Simulation summary

* LaPdSi [#109]: HSE06 hybrid DFT cell volume V 267.5 Å³, number of atoms in the cell 12
* TaNBr [P3m1]: PBE+D3(BJ) unit-cell volume (12 atoms) 205.6 Å³
* Y2TiO5(O2) [#11]: r2SCAN+rVV10 conventional cell volume 1146 Å³, number of atoms in the cell 80, volume per atom 14.32 Å³
* MgSeO4 [#63]: r2SCAN meta-GGA volume of the conventional unit cell 289.2 Å³, number of formula units Z 4
* WNi3 [#194]: SevenNet-l3i5 (machine-learned potential) unit cell volume 95.49 Å³, number of atoms in the cell 8
* Sn2PbSi [#25]: PW91 unit cell volume 137.1 Å³, number of atoms in the cell 4, volume per atom 34.28 Å³
* NaIF6 [#148]: r2SCAN+D3(BJ)-ATM volume of the conventional unit cell (hexagonal axes, Z = 3) 330.0 Å³
* In6NP2As3 [#156]: PET-OMAD-S (machine-learned potential) unit cell volume 300.4 Å³, number of atoms in the cell 12